Computed values

Compound, Space group, Method, Result
trigonal CuF₆MgNa, #149, r2SCAN, nearest neighbours (Cu–F) 1.89 Å; nearest neighbours (Mg–F) 1.98 Å; nearest neighbours (Na–F) 2.31 Å
CdPd3O4, Pm-3n, r2SCAN, nearest neighbours (Pd–O) 2.04 Å; nearest neighbours (Cd–O) 2.49 Å
monoclinic Au₅Sn₆, #12, r2SCAN, nearest neighbours (Au–Sn) 2.78 Å
monoclinic F₂ORe, #12, r²SCAN+rVV10, nearest neighbours (Re–F) 1.86 Å; nearest neighbours (Re–O) 1.86 Å
hexagonal Sn₃Y₅, #193, r2SCAN, nearest neighbours (Y–Sn) 3.08 Å
hexagonal C₂PbZr₃, #194, r2SCAN, nearest neighbours (Zr–C) 2.27 Å; nearest neighbours (Zr–Pb) 3.18 Å
monoclinic Ho₂K₂PaSe₆, #12, r²SCAN+rVV10, nearest neighbours (Ho–Se) 2.85 Å; nearest neighbours (Pa–Se) 2.86 Å; nearest neighbours (K–Se) 3.28 Å
hexagonal BCaCuNi₃, #191, r2SCAN, nearest neighbours (Ni–B) 2.00 Å; nearest neighbours (Ni–Cu) 2.49 Å; nearest neighbours (Ca–Ni) 2.87 Å; nearest neighbours (Ca–Cu) 2.92 Å
monoclinic F₇ReTl₂, #15, r2SCAN, nearest neighbours (Re–F) 1.93 Å; nearest neighbours (Tl–F) 2.71 Å
Sc6SnSb5, C2/m, r²SCAN+rVV10, nearest neighbours (Sc–Sb) 2.93 Å; nearest neighbours (Sc–Sn) 2.93 Å
tetragonal AlGeMg₂Rh₄, #123, r2SCAN, nearest neighbours (Mg–Rh) 2.61 Å; nearest neighbours (Rh–Ge) 2.61 Å; nearest neighbours (Rh–Al) 2.62 Å
orthorhombic CeI₄Pu, #74, r²SCAN+U, nearest neighbours (Ce–I) 3.24 Å; nearest neighbours (Pu–I) 3.24 Å